First-principles data

DFT-r2SCAN predicts that orthorhombic SrRuO3 has an a-axis thermal pressure coefficient at room temperature of 4.0 MPa/K, a b-axis thermal pressure coefficient at room temperature of 4.9 MPa/K and a ∂P_c/∂T at constant strain at room temperature of 5.0 MPa/K.
DFT-r2SCAN gives Ti2Ge3Si [C2221] an a-axis thermal pressure coefficient at room temperature of 4.1 MPa/K, a b-axis thermal pressure coefficient at room temperature of 4.1 MPa/K and a ∂P_c/∂T at constant strain at room temperature of 4.9 MPa/K.
DFT-r2SCAN predicts that Ti3VC4 [Cmmm] has an a-axis thermal pressure coefficient at room temperature of 5.4 MPa/K, a b-axis thermal pressure coefficient at room temperature of 5.8 MPa/K and a ∂P_c/∂T at constant strain at room temperature of 5.3 MPa/K.
r2SCAN+U predicts that Mn3WO6 [R-3] has an a-axis thermal pressure coefficient at room temperature of 4.6 MPa/K, a b-axis thermal pressure coefficient at room temperature of 4.6 MPa/K and a ∂P_c/∂T at constant strain at room temperature of 4.6 MPa/K.
DFT-r2SCAN predicts that luzonite Cu3AsS4 has an a-axis thermal pressure coefficient at room temperature of 3.0 MPa/K, a b-axis thermal pressure coefficient at room temperature of 3.0 MPa/K and a ∂P_c/∂T at constant strain at room temperature of 2.9 MPa/K.
DFT-r2SCAN gives hexagonal delafossite YCuO2 an a-axis thermal pressure coefficient at room temperature of 0.95 MPa/K, a b-axis thermal pressure coefficient at room temperature of 0.95 MPa/K and a ∂P_c/∂T at constant strain at room temperature of 0.73 MPa/K.